DFT results

orthorhombic Rh2PdMgO6 (#65) / DFT-r2SCAN / real part of the dielectric constant at a wavelength of 633 nm 7.7 / imaginary permittivity ε″ at 633 nm 2.8
tetragonal AgLi2AsS4 (#121), +4.5% biaxial strain in the (100) plane / DFT-PBEsol / min. optical phonon freq. at Γ (imag. as negative) 54.11 cm-1 / ε_∞ (isotropic average) 6.445 / n_∞ (orientational average) 2.539
tetragonal W2B (ditungsten boride) (#140), Ni substitutional on W, 1 in 16 / AM05 / average DOS within approximately ±0.4 eV of the Fermi level 0.490 states/eV per atom
triclinic GeVO5P (#2) / Boltzmann equation in r2SCAN+U / proportion of κ_lat due to intermode phonon tunnelling at room temperature (Boltzmann transport, r²SCAN+U) 8.61 % / mean relative phonon linewidth at room temperature (r2SCAN+U) 2.3 %
monoclinic MnMgKCl6 (#15) / r2SCAN+U+rVV10 (remark: without LO-TO splitting) / top zone-centre optical mode 375 cm-1
AgCuGeSe3 (Cc) / r2SCAN shifted to the HSE06 gap / refractive index at 589 nm nearly normal to the ab plane 2.62 / refractive index n along [010] at λ = 589 nm 3.13 / refractive index at 589 nm in a direction 9° from the a axis 3.12
rhombohedral Nb6Ta2Ge (#148) / DFT-r2SCAN / incompressibility 178 GPa
monoclinic SnSbTe3 (#11) / MACE-MPA-0 (machine-learned potential) (remark: doubtful: it includes the strain energy of another functional's geometry) / enthalpy of formation -0.20 eV/atom
orthorhombic NiY2SiO6 (#36) / r2SCAN+U / V/N 13.6 Å3/atom
4H-SiC (P63mc), B on Si's site next to Cl on C's site / DFT-HSE06 / E_b for Fermi level at the valence band maximum (energy released on pairing) 2.70 eV / E_b for Fermi level in the middle of the gap (energy released on pairing) 2.99 eV / E_b for Fermi level at the conduction band minimum (energy released on pairing) 1.31 eV / E_b for neutral defects (energy released on pairing) 4.40 eV
orthorhombic Co2Sc7Te2 (#44) / DFT-r2SCAN / bulk resistivity times mean free path along the axis where the product is largest 313 ×10⁻¹⁶ Ω m²
tetragonal SnFr2BrCl5 (#107) / r2SCAN+rVV10 / electron effective mass m_n* (density of states) 0.55 mₑ / N_C (300 K) 1e+19 per cm³ / energy distance from the lowest conduction band to the next 3.55 eV / hole effective mass 2.4 mₑ / density of states effective mass of holes 4.0 mₑ / effective DOS N_v (T = 300 K) 2e+20 per cm³
tetragonal CrBaF4 (#140), (101) face, top layer a half-occupied layer of Cr, then F, from the bulk band edges / r2SCAN+U / surface electron affinity χ 1.46 eV
Si0.28Te0.72 glass / r2SCAN+rVV10 (remark: a learned potential made the glass; this method failed its lab check; its conductivities tend to be low) / AF thermal conductivity at 100 K 0.0986 W/mK / AF thermal conductivity at 150 K 0.104 W/mK / AF thermal conductivity at 200 K 0.107 W/mK / AF thermal conductivity at 250 K 0.108 W/mK / AF thermal conductivity at 400 K 0.110 W/mK / AF thermal conductivity at 500 K 0.111 W/mK
orthorhombic OsHoB4 (#55) / DFT-r2SCAN / shortest B–B bond length 1.72 Å / minimum osmium–boron bond distance d_min 2.25 Å / minimum holmium–boron bond distance d_min 2.63 Å
CsRbTlSb (Imm2), (100) surface, 4.6 Å film / HISS / surface electron affinity χ 1.09 eV
trigonal La2O3(0001) grown on zircon-type HfSiO4(100) / r2SCAN+rVV10 / ideal work of separation (W_sep) 1.93 J m⁻² / shortest distance across the interface 2.00 Å / interface dipole potential -1.54 eV
rhombohedral MgLiTeI (#160) / PET-OMat-S+D3(BJ) (machine-learned potential) / enthalpy of formation -1.09 eV/atom
monoclinic Ta2Ti2C3 (#12) / PET-OMat-S (machine-learned potential) / G_VRH 117.8 GPa / E_Hill 298.9 GPa / VRH Poisson's ratio 0.269 / longitudinal sound velocity v_l (polycrystalline) 6.228 km s⁻¹ / polycrystalline shear wave velocity 3.501 km s⁻¹ / elastic-constant Debye temperature T_D 504.0 K
hexagonal Os3Ba5O15Cl (#185) / DFT-r2SCAN / bulk-to-shear modulus ratio 2.30 / P-wave velocity V_P 3.76 km s⁻¹ / transverse wave speed c_T 1.97 km s⁻¹ / mean sound velocity v_m 2.20 km s⁻¹ / θ_D 255 K / κ_min 0.65 W/mK
SrSiF (R-3m) / DFT-HSE06 / theoretical minimum direct energy gap 1.77 eV
trigonal TlSbAs2O8 (#147) / DFT-r2SCAN / E above hull 0.0 meV/atom / cohesive energy E_c 4.09 eV/atom / mass per unit volume 5.32 g cm⁻³ / SOC-corrected formation energy -1.312 eV/atom
monoclinic carbon tetrabromide, at 2 GPa / r2SCAN+rVV10 / directional harmonic mean hole mass ⟨1/m_h*⟩⁻¹ 4.157 mₑ
orthorhombic Cu5Ta (#65) / DFT-PBEsol (remark: without LO-TO splitting) / top zone-centre optical mode 228 cm-1
monoclinic Zr2(PO4)2(SO4) (zirconium phosphate sulfate) (#9) / DFT-r2SCAN / E above hull 0.0 meV/atom / cohesive energy E_c 5.95 eV/atom / mass per unit volume 2.97 g cm⁻³
cubic Ir7Hf (#225) / DFT-r2SCAN / plasma frequency ω_p 7.36 eV / v_F,rms 6.61 ×10⁵ m/s / ρλ 6.67 ×10⁻¹⁶ Ω m²
orthorhombic Sr2BN2F (#62), at 600 K / DFT-r2SCAN / 50% quantile of the κ_L-weighted phonon frequency distribution for a 100 nm grain size 59 cm-1 / 90% quantile of the κ_L-weighted phonon frequency distribution for a 100 nm grain size 148 cm-1
Sr2Ge2Si (C2/m) / DFT-r2SCAN / Im ε_inter at ħω = 3 eV 13 / Im ε_inter at ħω = 5 eV 6.8
monoclinic Th2CeBa3As6 (#12) / r2SCAN+rVV10 / V/N 31.3 Å3/atom
Fm-3m Al(110) on Fdd2 Au2O3(110) / r2SCAN+rVV10 / shortest distance across the interface 1.77 Å / interface dipole potential -1.64 eV
largely disordered Ti3Ni on amorphous Al2O3 / DFT-r2SCAN (remark: a learned potential made the glass; this method failed its lab check) / effective work function 3.856 eV
tetragonal Pd9Ta2Mg (#123), neutral interstitial N atom, 24-atom cell, from the pure elements / PET-MAD-S 1.6 (machine-learned potential) / defect formation enthalpy ΔH_f 0.66 eV